We ran r2SCAN meta-GGA on Ba3V2S8 [C2/c] and found that its total magnetic moment per atom is 0.00 μB/atom.
When GaBa2GeAs [#59] is calculated with HSE06 hybrid DFT, the computed band gap is 0.12 eV.
We ran r2SCAN meta-GGA on SnDy3C [#221] and found that its heat of formation is -0.78 eV per atom.
When AgYS2 [#156] is calculated with r2SCAN meta-GGA, the lattice vibrational free energy at 50 K is 30 meV/atom, the lattice vibrational free energy at 100 K is 24 meV/atom, the lattice vibrational free energy at 200 K is 2 meV/atom, the lattice vibrational free energy at 298 K is -31 meV/atom, the lattice vibrational free energy at 600 K is -174 meV/atom and the lattice vibrational free energy at 1000 K is -424 meV/atom.
When Ba7Ti(BO3)6 [R-3] is calculated with r2SCAN shifted to the HSE06 gap, the energy at which direct absorption first reaches 1 per micrometre is 4.38 eV, the computed E_onset − E_g is 0.02 eV, the energy at which direct absorption first reaches 10 per micrometre is 4.44 eV, the direct contribution to the absorption coefficient at 589 nm is 0.00 per μm and the limiting efficiency of a 0.5-micrometre-thick solar cell based on the direct absorption spectrum is 0.0 %.
When hole transport in GaCu2BSe4 [#82] is calculated with r2SCAN + SOC, the Seebeck coefficient α for a doping density of 1e+18/cm³ at 600 K is 661 μV K⁻¹, the Seebeck coefficient α for a doping density of 1e+19/cm³ at 600 K is 464 μV K⁻¹, the Seebeck coefficient α for a doping density of 1e+20/cm³ at 600 K is 278 μV K⁻¹ and the Seebeck coefficient α for a doping density of 1e+21/cm³ at 600 K is 130 μV K⁻¹.
We ran DFT (PBEsol) on Ge9Si5 [#160] and found that its lowest Γ-point phonon frequency excluding acoustic modes (imaginary reported as negative) is 41.26 cm^-1, its Tr(κ_L)/3 at 300 K is 39.11 W/(m K), its κ_L (⊥ c, 300 K) is 45.31 W/(m K), its lattice contribution to the c-axis thermal conductivity at 300 K is 26.70 W/(m K) and its direction-averaged lattice contribution to the thermal conductivity at 300 K with every element isotopically pure is 44.49 W/(m K).
We ran r2SCAN meta-GGA on the (001) surface of Y3O4Br [Cmcm] and found that its surface formation energy is 0.88 J/m².
We ran r2SCAN meta-GGA on IrSn2O6 [#136] and found that its calculated density is 8.30 g cm⁻³, its decomposition energy (negative if stable) is 63 meV/atom and its cohesive energy (E_coh) is 4.91 eV per atom.
When the point defect V(Te)⁰ in SnPb7Te8 [#225] (lattice site 24e, (x, y, z) = (0.25, 0, 0), at the Te-rich chemical potential) is calculated with r2SCAN+rVV10, the defect formation energy is 2.34 eV.
When wurtzite-derived Mg2PN3 (uniaxially strained by +0.5% along [001]) is calculated with HSE06+BSE, the ground-state direct-exciton binding energy is 0.563 eV and the refractive index n at 589 nm with electron-hole interaction is 2.092.
When GaMgON [#29] (300 K) is calculated with r2SCAN meta-GGA, the 100 × F_cubic/F_harmonic at classical thermal displacements is 16, the 4ph percentage of the scattering rate of heat-carrying modes is 3 and the tunnelling contribution as a percentage of thermal conductivity is 0.00.
We ran r2SCAN meta-GGA on Al2Cu2PtPdZr2 [#115] and found that its imaginary part of the interband dielectric function at 3 eV is 11 and its imaginary part of the interband dielectric function at 5 eV is 14.
We ran r2SCAN+rVV10 on AgTlRbBr6 [#5] and found that its electron effective mass is 5.30 m_e.
When InLaBa2S5 [#36] (300 K) is calculated with r2SCAN+rVV10, the median speed of heat-carrying phonons along the highest-κ direction is 1.3 km/s and the median τ_ph (heat carriers, highest-κ direction) is 5.2 ps.
We ran r2SCAN+rVV10 with HSE06 band edges on the KF(100) (Fm-3m)/MgS(100) (Fm-3m) interface, lattice match 2 and found that its ΔE_v (film relative to the substrate) is -4.50 eV and its ΔE_c (film relative to the substrate) is 0.0613 eV.
We ran HSE06 hybrid DFT on TiPo3O8 [#206] and found that its static ε_r is 51.0.
We ran r2SCAN with HSE06 band edges on the point defect Ni(Zn) in ZnCdS2 [#33] and found that its number of unpaired electrons in the +1 charge state is 3, its number of unpaired electrons in the 0 charge state is 2 and its number of unpaired electrons in the -1 charge state is 1.
We ran r2SCAN+rVV10 on CsK2TcBr8 [P2/m] and found that its conduction-band density-of-states effective mass is 2.2 m_e, its effective DOS N_c (T = 300 K) is 8e+19 per cm³, its CB1–CB2 separation within the CBM spin channel is 0.61 eV, its m_h is 0.064 m_e, its density-of-states mass m_d* for holes is 2.2 m_e and its effective density of states in the valence band at 300 K is 8.4e+19 per cm³.
We ran DFT (PBEsol) on GaInMn6C2 [#225] (uniaxial strain ∥ [001]: +2%, transverse dimensions constant) and found that its lowest Γ-point phonon frequency excluding acoustic modes (imaginary reported as negative) is 103.4 cm^-1.
We ran HSE06 hybrid DFT on BeHI [#36] and found that its computed band gap is 4.83 eV.
We ran r2SCAN+rVV10 on InCl2F [Immm] and found that its calculated density is 3.84 g cm⁻³, its decomposition energy (negative if stable) is 4 meV/atom and its cohesive energy (E_coh) is 3.46 eV per atom.
We ran r2SCAN with HSE06 band edges on Mg5Ga2 on AlN(000-1) (remark: this method failed its lab check) and found that its electron barrier height is 2.16 eV and its hole barrier height is 3.45 eV.
When Nb2CaO4 [#57] is calculated with HSE06 hybrid DFT, the computed band gap is 2.08 eV.